* Br$_6$CsI (space group P$\bar{1}$): r²SCAN volume of the unit cell (8 atoms) 321.6 Å³
* Cd₂WNbN₄ (space group P6̄m2, No. 187): r²SCAN volume of the unit cell (Z = 1) 93.51 Å³, volume per atom 11.69 Å³
* LuRb$_2$SbTe$_4$ (space group P2/m): GGA-PBEsol volume of the unit cell 285.2 Å³, number of atoms in the cell 8, volume per atom 35.65 Å³
* silicon carbide (space group R3m): SevenNet-0+D3(BJ) (machine-learned potential) volume of the unit cell (hexagonal axes, Z = 12) 249.7 Å³
* Ba$_3$Tm$_2$S$_6$ (barium thulium sulfide) (space group R$\bar{3}$c): HSE volume of the unit cell (hexagonal axes, Z = 6) 1794 Å³, volume per atom 27.18 Å³
* HfTaPb5Te (space group P4/nmm): r2SCAN+rVV10 volume of the unit cell (16 atoms) 447.8 Å³
* Ca$_3$Fe$_2$Cu$_2$As$_4$ (calcium iron copper arsenide) (space group Pm): r²SCAN volume of the unit cell 432.7 Å³, number of atoms in the cell 22
* V-Ni-Zn compound VNi$_2$Zn (space group P4/mmm): r²SCAN volume of the unit cell (4 atoms) 46.32 Å³
* RhI2Br (space group C2/m): r2SCAN+D4 volume of the unit cell 498.2 Å³, number of formula units Z 4, volume per atom 31.14 Å³
* Fe-Co-Ni-Al compound FeCoNiAl (space group P4mm): EAM (force field) volume of the unit cell (Z = 1) 49.14 Å³, volume per atom 12.29 Å³
* rubidium ditungstate (space group P2$_1$/c): r2SCAN+U volume of the unit cell 340.8 Å³, number of formula units Z 2
* BeCdO$_2$ (beryllium cadmium oxide) (space group P3m1): SevenNet-0 (machine-learned potential) volume of the unit cell (Z = 3) 137.2 Å³, volume per atom 11.43 Å³